Calculated properties

At the r2SCAN + spin-orbit coupling level, conduction electrons in Ba₂AgScO₄ (P4/mmm) shows a max. power factor/τ (T = 300 K) of 13 ×10¹⁰ W/(m K² s), a max. power factor/τ (T = 600 K) of 29 ×10¹⁰ W/(m K² s) and a max. power factor/τ (T = 900 K) of 42 ×10¹⁰ W/(m K² s). At the HSE06 level, aluminium antimonide (P4₂/mnm) shows a calculated band-gap energy of 1.35 eV. In the lab, AlSb (phase not stated) shows a band gap of 1.6 eV (indirect, approximate absorption edge, optical absorption). At the AM05+U level, Cu₂B₂S₃Se (Pc) (uniaxially strained by +3% along [100]) shows an onset energy of strong light absorption (abs. coeff. 10/μm) of 3.103 eV, a 589 nm reflectivity of 27.38 %, a refractive index at 589 nm of 3.195, an extinction coefficient at 589 nm of 0.001, a refractive index at 193 nm of 2.239 and an extinction coefficient at 193 nm of 1.651. According to r2SCAN with HSE06 band edges, Co_Ti in Sr₅Ti₂N₆ (C2/c) (at the chemical potential limit most favorable to the defect) (remark: further charges may be stable) has a defect formation energy ΔH_D,q (q = -3, E_F = E_V) of 8.04 eV.